Calculated properties

| Formula | Space group | Case | Functional | Remark | Result |
|---|---|---|---|---|---|
| anhydrite II (CaSO4) | - | point defect Cl_{O}, 8g (0.17, 0.51, 0.25) | r2SCAN with HSE06 band edges | - | 300 K emission peak width (FWHM) for capture of a CBM electron by the 0 charge state 0.95 eV |
| Mg3CdTe4 | P-43m | Li on Cd's site | r2SCAN+rVV10 with HSE06 band edges | further charges may be stable | 300 K emission peak width (FWHM) for capture of a CBM electron by the 0 charge state 0.41 eV |
| MoNdO4Br | No. 2 | point defect V_{Br}, atomic position 2i: 0.24, 0.03, 0.48 | r2SCAN with HSE06 band edges | further charges may be stable | emission linewidth at 300 K for hole capture by the 0 charge state 0.71 eV |
| zircon-type YAsO4 | No. 141 | point defect N_{O} | r2SCAN with HSE06 band edges | - | 300 K emission peak width (FWHM) for capture of a CBM electron by the 0 charge state 0.66 eV |
| Ba2MgBiSb | Cmc21 | Bi vacancy | r2SCAN+rVV10 with HSE06 band edges | - | emission linewidth at 300 K for hole capture by the 0 charge state 0.26 eV |
| LiVO5Te | No. 19 | point defect v_{O}, at (0.18, 0.68, 0.08), Wyckoff 4a | r2SCAN with HSE06 band edges | further charges may be stable | emission linewidth at 300 K for hole capture by the +1 charge state 0.62 eV |
| MgSeO4 | No. 62 | point defect Cu_{Mg} | r2SCAN with HSE06 band edges | further charges may be stable | emission linewidth at 300 K for hole capture by the -1 charge state 0.57 eV |
| Y4GeO8 | No. 62 | point defect V_{O}, crystallographic site 4c, frac. coords. [0.12, 0.25, 0.78] | r2SCAN with HSE06 band edges | further charges may be stable | emission linewidth at 300 K for hole capture by the +1 charge state 0.66 eV |
| alpha-FeP4 | No. 14 | point defect O_{P}, atomic position 4e: 0.35, 0.11, 0.15 | r2SCAN with HSE06 band edges | - | emission linewidth at 300 K for hole capture by the 0 charge state 0.19 eV |
| Al6NaRb2F21 | No. 5 | point defect Nd_{Na} | r2SCAN with HSE06 band edges | further charges may be stable; By its imaginary polar vibration the perfect crystal would distort at 0 K, and these numbers are for the undistorted form | emission linewidth at 300 K for hole capture by the +1 charge state 0.77 eV |
| BaSnSi3O9 | P-6c2 | Ba vacancy | r2SCAN with HSE06 band edges | further charges may be stable | 300 K emission peak width (FWHM) for capture of a CBM electron by the -1 charge state 0.82 eV |
| ZnBr2 | No. 142 | point defect Li_{Zn} | r2SCAN+rVV10 with HSE06 band edges | further charges may be stable | 300 K emission peak width (FWHM) for capture of a CBM electron by the 0 charge state 0.59 eV |
| GaMg2AgS4 | No. 121 | point defect N_{S} | r2SCAN with HSE06 band edges | further charges may be stable | 300 K emission peak width (FWHM) for capture of a CBM electron by the 0 charge state 0.36 eV |
| Ba4AgAuO6 | Cmcm | Au vacancy | r2SCAN with HSE06 band edges | - | 300 K emission peak width (FWHM) for capture of a CBM electron by the -1 charge state 0.37 eV |
| Al7ScN8 | No. 8 | point defect V_{N}, at (0.76, 0, 0.65), Wyckoff 2a | r2SCAN with HSE06 band edges | further charges may be stable | emission linewidth at 300 K for hole capture by the 0 charge state 0.55 eV |
| rock-salt KH | - | point defect V_{H} | r2SCAN with HSE06 band edges | - | emission linewidth at 300 K for hole capture by the 0 charge state 0.59 eV |